1. NdSF(001) (P4/nmm)/Cu2ZnSnSe4(100) (I-4) junction: r2SCAN+rVV10 with HSE06 band edges (remark: 4f levels left out) valence band step from Cu2ZnSnSe4 to NdSF -1.01 eV, conduction band step from Cu2ZnSnSe4 to NdSF 0.28 eV